| crystal | symmetry | system | method | remark | (3+/+) charge transition level above the VBM [eV] | (3+/+) charge transition level below the CBM [eV] | (+/0) charge transition level above the VBM [eV] | (+/0) charge transition level below the CBM [eV] | (0/-) charge transition level above the VBM [eV] | (0/-) charge transition level below the CBM [eV] |
|---|---|---|---|---|---|---|---|---|---|---|
| BaMgO7Te2 | Ama2, #40 | substitutional N on the O site, 4b site (0.25, 0.49, 0.96) | hybrid DFT (HSE06) | further charges may be stable | 1.05 | 2.76 | 1.82 | 1.99 | 2.05 | 1.76 |